Computed values

r²SCAN gives orthorhombic F1 O2 Ta1 (space group Imma, #74) a unit cell volume of 242.7 Å³ and a number of formula units Z of 4. HSE06 gives hexagonal C3 Mo1 Si2 (space group P63mc, #186) a unit cell volume (12 atoms) of 132.7 Å³ and a volume per atom of 11.06 Å³. HSE06+D3 predicts that rhombohedral Cd1 In1 Sb1 Se1 (space group R3m, #160) has a unit cell volume (hexagonal axes, Z = 3) of 368.3 Å³. r²SCAN predicts that hexagonal Ni1 Pd5 (space group P-6m2, #187) has a unit cell volume of 86.52 Å³ and a number of formula units Z of 1. r²SCAN predicts that orthorhombic Ir2 La2 O7 (space group Pnnm, #58) has a unit cell volume (Z = 2) of 291.7 Å³. MACE-MPA-0 (machine-learned potential) gives monoclinic Ge3 S1 Se2 Sn3 Te3 (space group Cm, #8) a unit cell volume of 677.8 Å³ and a number of atoms in the cell of 24. rev-vdW-DF2 gives orthorhombic S2 Sc2 Te1 (space group Immm, #71) a unit cell volume (10 atoms) of 246.5 Å³. SevenNet-l3i5 (machine-learned potential) predicts that orthorhombic In3 Mg1 Sn2 (space group Cmmm, #65) (remark: doubtful: it relaxed to a cell whose proportions differ from the given one's by over 8%) has a unit cell volume (12 atoms) of 315.1 Å³. PBEsol predicts that tetragonal B1 Ca1 N3 Sr2 (space group P4/mmm, #123) has a unit cell volume (Z = 1) of 113.4 Å³. r²SCAN predicts that tetragonal Ge1 O4 Si1 (space group I-4, #82) has a unit cell volume of 183.7 Å³ and a number of atoms in the cell of 12. r²SCAN gives cubic Ag1 Ca7 Ce8 H48 Re8 (space group F-43m, #216) a unit cell volume of 3131 Å³ and a number of formula units Z of 4. PBEsol gives rhombohedral Au4 Ca1 In2 Sn1 (space group R-3m, #166) a unit cell volume (hexagonal axes) of 500.1 Å³, a number of atoms in the cell of 24 and a volume per atom of 20.84 Å³. MACE-MPA-0+D3(BJ) (machine-learned potential) predicts that triclinic Ca1 Ge1 Hf1 O7 Si1 (space group P1, #1) has a unit cell volume (11 atoms) of 142.8 Å³. PBEsol gives orthorhombic Si3 Sn1 (space group Fmm2, #42) a unit cell volume of 392.8 Å³ and a number of formula units Z of 4. PBE predicts that InBiS2 (space group P-6m2) has a unit cell volume of 120.0 Å³ and a number of formula units Z of 1. r2SCAN+rVV10 predicts that MgAl2Te4 (space group I-4) has a unit cell volume (14 atoms) of 452.2 Å³. MACE-MPA-0 (machine-learned potential) predicts that tetragonal Co1 Fe2 Pd1 (space group P4/mmm, #123) has a unit cell volume of 154.5 Å³ and a number of formula units Z of 3. PBEsol predicts that hexagonal Cu1 Ni1 (space group P-6m2, #187) has a unit cell volume (Z = 1) of 21.68 Å³ and a volume per atom of 10.84 Å³. PBEsol predicts that rhombohedral Mo6 W1 (space group R-3, #148) has a unit cell volume (hexagonal axes) of 323.7 Å³ and a number of formula units Z of 3. r²SCAN gives orthorhombic Si1 Zr3 (space group Pnma, #62) a unit cell volume of 334.6 Å³ and a number of formula units Z of 4. PBEsol predicts that monoclinic Hg1 In4 Sb4 Te1 (space group Cm, #8) has a unit cell volume of 695.2 Å³ and a number of atoms in the cell of 20. PBE gives B2 NiAl (space group Pm-3m) a unit cell volume of 24.22 Å³ and a number of formula units Z of 1. PBEsol gives sulvanite Cu3NbS4 (space group P-43m) a unit cell volume (8 atoms) of 159.7 Å³. PET-OMAD-S (machine-learned potential) gives tetragonal Cu1 K1 Mo1 N2 (space group P-4m2, #115) a unit cell volume (5 atoms) of 80.79 Å³. rVV10 gives SnMo2S4Te2 (space group Cm) a unit cell volume of 434.0 Å³ and a number of formula units Z of 2. r²SCAN gives hexagonal Ca1 In1 Pt2 (space group P63/mmc, #194) a unit cell volume (Z = 2) of 162.6 Å³. GFN1-xTB (tight binding) predicts that tetragonal C4 In1 Ti8 (space group I4/m, #87) has a unit cell volume (Z = 2) of 312.7 Å³. r2SCAN+rVV10 predicts that rhombohedral Cl1 In1 S1 (space group R3m, #160) has a unit cell volume (hexagonal axes) of 221.0 Å³ and a number of atoms in the cell of 9. r²SCAN predicts that hexagonal Ni2 Y1 Zn3 (space group P6/mmm, #191) has a unit cell volume of 90.21 Å³ and a number of atoms in the cell of 6. PET-OMAD-S (machine-learned potential) gives trigonal Al3 As3 Ga5 P5 (space group P3m1, #156) a unit cell volume of 338.6 Å³ and a number of formula units Z of 1. PBE gives In2GaAlP4 (space group Fmm2) a unit cell volume of 1501 Å³, a number of formula units Z of 8 and a volume per atom of 23.45 Å³. EAM (force field) gives tetragonal Ti1 W4 (space group I4/m, #87) a unit cell volume of 161.7 Å³ and a number of atoms in the cell of 10.